crystal  space group  system  theory  remark  magnetization M [μB per atom]
Na2PbNiCl6  R3  -  r²SCAN+U+rVV10  -  0.00
Mn12Ge4N3  P4/m, no. 83  -  DFT-r2SCAN  the magnetic order is undecided  0.00
Co3CuAg4  P4/mmm  -  DFT-PBEsol  -  0.65
HfMn4Sn  F-43m  -  DFT-r2SCAN  -  0.00
C4H12CuN2O4  P21/c, no. 14  -  PBEsol+D3(BJ)  -  0.04
rocksalt FeO  -  -  optB86b-vdW  in its own antiferromagnetic order  0.00
MnFe2Co3  P-3m1, no. 164  -  DFT-r2SCAN  -  2.33
NaOs2Br8  P-1, no. 2  -  r²SCAN+rVV10  -  0.00
TiAg5  P4/mmm, no. 123  on the lattice of ZrAg5  LDA (VWN)  -  0.00
Mo3FeRh6  P21/m, no. 11  -  DFT-r2SCAN  -  0.00
Mn2Au5Si  Pbam, no. 55  -  MS0  -  1.14
Tc4As3  Pnma, no. 62  -  DFT-r2SCAN  -  0.00